First-principles data

Formula & Space group & System & Theory & Result \\
\hline
Cu₇Ge₂(10-11) & P-62m & - & r2SCAN & γ_surf 0.95 J/m² \\
Sb(0001)/TaC(001) stack & - & - & r2SCAN+rVV10 & work of separation W_sep 0.76 J/m²; work of adhesion (capped at twice the metal surface energy) 0.60 J/m²; wetting angle 0 °; separation between the metal and substrate slabs 2.81 Å \\
stannite Cu2CdSiTe4 & I-42m & Eu on Cd's site, in the growth that favours it most & r2SCAN+rVV10 with HSE06 band edges & formation energy at the VBM for charge state +1 1.37 eV; formation energy at the VBM for charge state 0 1.26 eV; formation energy at the VBM for charge state -1 2.90 eV \\
Ti4TaRh3 & P4/mmm & - & r2SCAN & g(EF) 0.97 per eV per atom \\